Computed values

We ran r²SCAN on orthorhombic Y$_{4}$O$_{4}$Te$_{3}$ (Amm2, #38) (remark: has imaginary modes) and found that its electronic permittivity is 11.3, its refractive index is 3.36, its birefringence is 2.296, its reflectance below the gap is 0.293, its electronic polarisability is 41.3 Å³ per formula unit and its highest polar longitudinal frequency is 515 cm-1.
We ran HSE on orthorhombic Rb$_{2}$TiO$_{3}$ (Cmce, #64) and found that its electronic permittivity is 2.75, its refractive index is 1.66, its birefringence is 0.021, its reflectance below the gap is 0.061 and its electronic polarisability is 10.5 Å³ per formula unit.
When monoclinic SrCaNiWO$_{6}$ (Pc, #7) is calculated with HSE, the electronic permittivity is 4.37, the refractive index is 2.09, the birefringence is 0.012, the reflectance below the gap is 0.124 and the electronic polarisability is 15.1 Å³ per formula unit.
When Cs2NaAu3(CN)6 (P63/mmc) is calculated with r²SCAN, the electronic permittivity is 3.07, the ionic permittivity is 2.25, the refractive index is 1.75, the birefringence is 0.083, the reflectance below the gap is 0.075 and the electronic polarisability is 37.8 Å³ per formula unit.
We ran HSE on chalcopyrite MgSiAs2 (I-42d) and found that its electronic permittivity is 8.48, its refractive index is 2.91, its birefringence is 0.060, its reflectance below the gap is 0.239 and its electronic polarisability is 15.9 Å³ per formula unit.
We ran r²SCAN on YBiCu2O2S2 (P4mm) and found that its electronic permittivity is 8.40, its ionic permittivity is 27.4, its refractive index is 2.90, its birefringence is 0.157, its reflectance below the gap is 0.237 and its electronic polarisability is 21.2 Å³ per formula unit.
We ran HSE on SrLa2HfO6 (R3) and found that its electronic permittivity is 3.79, its refractive index is 1.95, its birefringence is 0.054, its reflectance below the gap is 0.103 and its electronic polarisability is 18.3 Å³ per formula unit.
When hexagonal BaGa$_{4}$O$_{7}$ (P6$_{3}$/m, #176) is calculated with HSE, the electronic permittivity is 3.38, the refractive index is 1.84, the birefringence is 0.005, the reflectance below the gap is 0.087 and the electronic polarisability is 16.2 Å³ per formula unit.